Computed values

Within PET-MAD-S 1.6 (machine-learned potential), monoclinic GeSiSn₂ in Cm is found to have a cell volume V of 181.5 Å³, a number of formula units Z of 2 and a volume per atom of 22.69 Å³.

Mg6NiRh5 in Immm was studied in DFT (r2SCAN), where its unit cell volume equals 349.9 Å³, its number of atoms in the cell equals 24 and its volume per atom equals 14.58 Å³.

orthorhombic F₆FeV in Imma was studied in r2SCAN+U, where its cell volume (Z = 4) equals 557.4 Å³ and its volume per atom equals 17.42 Å³.

Within hybrid DFT (HSE06), triclinic Al₂O₅W in P1̄ is found to have a cell volume of 350.1 Å³, a number of atoms in the cell of 32 and a volume per atom of 10.94 Å³.